ScIrSi (No. 62); HSE06 with spin–orbit coupling; undoped Seebeck coefficient (a, 300 K): -53 μV/K; undoped Seebeck coefficient (a, 600 K): -90 μV/K; undoped Seebeck coefficient (a, 900 K): -117 μV/K; undoped Seebeck coefficient (b, 300 K): -29 μV/K; undoped Seebeck coefficient (b, 600 K): -42 μV/K; undoped Seebeck coefficient (b, 900 K): -44 μV/K
Ti₂TaTe₆ (No. 12); r2SCAN+rVV10; resistivity times mean free path along worst axis: 136 ×10⁻¹⁶ Ω m²
Ta₂NbRu₃ (No. 51); r²SCAN (remark: metallic, and in good metals electrons carry most of the heat); bulk over shear modulus: 3.30; longitudinal sound speed: 5.26 km/s; transverse sound speed: 2.44 km/s; mean sound speed: 2.75 km/s; Debye temperature: 327 K; minimum lattice thermal conductivity: 0.90 W/(m K)
C₂₄H₁₈N₄O₆PdS₂ (No. 2); r2SCAN+rVV10; mean Bader charge (N): -1.35 e; mean Bader charge (H): 0.10 e; mean Bader charge (Pd): 0.85 e; mean Bader charge (C): 0.18 e; mean Bader charge (O): -1.33 e; mean Bader charge (S): 3.15 e
(101)-oriented BaZnS₂ surface (No. 62); r²SCAN; surface ionization energy: 4.7 eV
La2Zn5Si3 (P-4m2); r²SCAN; mean Bader basin volume (La): 22.3 Å³; mean Bader basin volume (Zn): 17.2 Å³; mean Bader basin volume (Si): 19.2 Å³
xenotime-type scandium arsenate, temperature: 300; Boltzmann equation in PET-MAD, on a structure that the potential relaxed and DFT didn't; share of the lattice thermal conductivity that is tunnelling between modes at 300 K by the Boltzmann equation in a learned potential: 4.69 %; share of the heat-carrying phonons' scattering that is by four-phonon collisions at 300 K by the Boltzmann equation in a learned potential: 7.0 %; free path beyond which half of the heat is carried at 300 K by the Boltzmann equation in a learned potential: 27.0 nm; lattice thermal conductivity along a at 300 K by the Boltzmann equation in a learned potential: 9.30 W/(m K); lattice thermal conductivity along b at 300 K by the Boltzmann equation in a learned potential: 9.30 W/(m K); lattice thermal conductivity along c at 300 K by the Boltzmann equation in a learned potential: 13.29 W/(m K)
RbBrF6 (R-3); r²SCAN; energy above hull: 0.0 meV/atom; cohesive energy: 2.50 eV/atom; density: 3.63 g/cm³